Calculated properties

MgCu5 [R32], interstitial Cl; r²SCAN (remark: sensitive to the k-mesh, with the framework broken); E_bind (single Cl interstitial) -1.78 eV